According to PBEsol, rock-salt ZrN has a total spin moment of 0.00 μB/formula unit.

At the LDA level, Fe5B2Si (I4/mcm) shows a total spin moment of 8.25 μB/formula unit.